DFT results

SCAN predicts that Si₇C (No. 115) (+1% biaxial strain parallel to (001)) (remark: doubtful: the average over energy may be far from the value at the Fermi level itself, and can even change the other way) has a density of states within about 0.2 eV of the Fermi level of 0.024 states/eV per atom.
r2SCAN predicts that ordered AgSnSi₀.₅Ge₀.₅Se₄ (No. 5) (-2% biaxial strain parallel to (010)) has a longest distance from Ge to its first shell of neighbours of 2.375 Å and a strain normal to the (010) plane of 2.863 %.
r2SCAN gives the ordered GaSb₀.₅P₀.₅(001) surface (No. 122) (terminated by a half layer of Ga over SbP) a surface energy of 0.92 J/m².
r2SCAN gives MnAu₃Ga (No. 11) (in the ferromagnetic phase) (remark: doubtful: it includes the strain energy of another functional's geometry) a formation energy of -0.21 eV per atom.
r2SCAN with HSE06 band edges predicts that the Si_{V} defect in GaVO₄ (No. 12) has a zero phonon line (electron capture at charge 0) of 2.36 eV, a relaxation energy (electron capture at charge 0) of 0.96 eV, a mean phonon energy (electron capture at charge 0) of 65 meV, a lower bound on the Huang Rhys factor (electron capture at charge 0) of 14.7, a classical barrier to nonradiative capture (electron capture at charge 0) of 0.52 eV and an emission peak if radiative (electron capture at charge 0) of 1.41 eV.
r2SCAN predicts that Sc₃RuSi₃ (No. 62) has an elastic constant (C44) of 90.5 GPa, an elastic constant (C55) of 94.6 GPa and an elastic constant (C66) of 84.6 GPa.
HSE06 predicts that Li2PaCoH8 (P2/m) has a theoretical band gap of 0.00 eV.
r2SCAN predicts that NiAu5 (Cmmm) has a mean Bader basin volume (Ni) of 11.4 Å³ and a mean Bader basin volume (Au) of 17.4 Å³.